First-principles data

formula  space group  theory  result
CuInTi<sub>2</sub>  P4/mmm  PET-OMat-S (machine-learned potential)  volume of the conventional unit cell (4 atoms) 67.16 Å³; volume per atom 16.79 Å³
Li2MgIn  Fm-3m  PET-OMat-S (machine-learned potential)  volume of the conventional unit cell 301.6 Å³; number of atoms in the cell 16